[the Boltzmann equation for a metal (r²SCAN, scaled by Ziman's formula, with PBEsol's spin-orbit correction)] platinum zinc silicide (Pt4ZnSi3) [Pm], spin-orbit: if heavy: phonon-limited resistivity at 77 K by Ziman's formula in r2SCAN, with any correction for spin-orbit coupling = 5.65 μΩ cm
[the Boltzmann equation for a metal (r²SCAN, scaled by Ziman's formula, with PBEsol's spin-orbit correction)] Sc2BiSb [R-3m], spin-orbit: if heavy: phonon-limited resistivity at 77 K by Ziman's formula in r2SCAN, with any correction for spin-orbit coupling = 3.18 μΩ cm